DFT results

We ran r2SCAN meta-GGA on Sr4Ca3Au2 (space group C2/m) and found that its elastic tensor component C46 is -1.0 GPa.

When Rb2K3RuO6 (space group C2/m) is calculated with HSE06 hybrid DFT, the largest sphere-integrated Ru moment magnitude is 0.48 μB and the largest sphere-integrated O moment magnitude is 0.15 μB.

When RhRuTi₄ (space group P4/mmm) is calculated with SevenNet-0 (machine-learned potential), the arithmetic mean of the Voigt and Reuss shear moduli is 38.05 GPa, the VRH-averaged elastic modulus E is 106.5 GPa, the elastic tensor component C11 is 228.2 GPa, the elastic tensor component C12 is 160.8 GPa, the elastic tensor component C13 is 153.3 GPa and the elastic tensor component C33 is 211.4 GPa.

When Sb₂Se₂S (space group R-3m) is calculated with r²SCAN+D4, the energy cost of exfoliation per unit area (ΔE_exf) is 16.3 meV/Å^2, the depth of the highest occupied state below the vacuum level in an isolated layer is 5.566 eV, the net magnetic moment per unit area of a freestanding monolayer is 0 μB per nm², the calculated difference between the minimum direct gap and the fundamental band gap of the freestanding monolayer is 0.20 eV and the calculated bulk-to-monolayer band-gap widening is 0.60 eV.

We ran r²SCAN + SOC on HgAg₂GeO₄ (space group Fmm2) (remark: The undoped crystal's own electrons and holes change the coefficient by 10 μV/K or more up to 10²¹ per cm³ at 300 K, up to 10²¹ at 600 K and up to 10²¹ at 900 K, and the second set's often at heavier doping and lower temperature too. Those values, of which some even have their sign reversed, hang on the overlap, and on giving electrons and holes the same relaxation time. r2SCAN can close a real gap. HSE06 gives these bands a gap of 0.81 eV) and found that its intrinsic σ/τ along the a axis at room temperature is 4.1 ×10¹⁸ per Ω m s, its intrinsic σ/τ along the a axis at 600 K is 7.1 ×10¹⁸ per Ω m s, its intrinsic σ/τ along the a axis at 900 K is 11 ×10¹⁸ per Ω m s, its intrinsic σ/τ along b at room temperature is 9.0 ×10¹⁸ per Ω m s, its intrinsic σ/τ along b at 600 K is 14 ×10¹⁸ per Ω m s and its intrinsic σ/τ along b at 900 K is 21 ×10¹⁸ per Ω m s.

When Pb₂KCs₂Cl₇ (space group I4/mmm) is calculated with r²SCAN+rVV10, the calculated minimum direct energy gap is 2.83 eV and the calculated electronic band gap Eg with SOC included is 1.81 eV.

We ran r2SCAN meta-GGA on SnPd₄B (space group Cmc2₁) and found that its mean atomic volume is 15.3 Å³/atom.

When COS (space group R3m) (at 4 GPa) is calculated with optPBE-vdW, the mean atomic volume is 16.7 Å³/atom.

We ran r2SCAN meta-GGA on Fe₃Mn₄Mo (space group Fmmm) and found that its mean atomic volume is 12.9 Å³/atom.

We ran DFT (PBEsol) on LaCoP (space group I41md) (+1.6% biaxial strain in the (001) plane, other dimensions held) and found that its calculated E_gap is 0.00 eV.

We ran r²SCAN+D3(BJ) on a 2D slab of NbSeTe (two monolayers stacked with a 180° twist, selenium above niobium) and found that its cell length a is 3.574 Å, its average distance from each atom to its closest neighbor is 2.665 Å, its thickness between the outermost atoms is 10.24 Å and its spacing d between monolayer centers in the bilayer is 6.764 Å.

We ran r2SCAN meta-GGA on Chevrel-phase Mo₆DyS₈ and found that its λ at the reflectance dip is 460 nm and its minimum reflectance of the dip is 39 %.

We ran HSE06 hybrid DFT on PbSe₃ (space group P2₁/m) and found that its calculated minimum direct energy gap is 0.53 eV, its calculated electronic band gap Eg with SOC included is 0.41 eV and its calculated direct band gap with SOC is 0.43 eV.

We ran PET-MAD-S 1.6 (machine-learned potential) on Cu₈Ge (space group I4/mmm) (+1% (001) biaxial strain, out-of-plane dimension fixed) and found that its energy difference ΔE with respect to the unstrained lattice is 1.932 meV atom⁻¹ and its average in-plane stress (σxx + σyy)/2 (tensile > 0) is 2.557 GPa.

We ran r2SCAN meta-GGA on hexagonal close-packed manganese (NSP calculation) and found that its E_form is 0.54 eV atom⁻¹. As measured, Mn (β, P4332) has a formation enthalpy of 2 kJ/mol (298 K).

When SrSb2 (space group P21/m) is calculated with r2SCAN meta-GGA, the average nearest-neighbor distance around Sr (CN = 10) is 3.545 Å.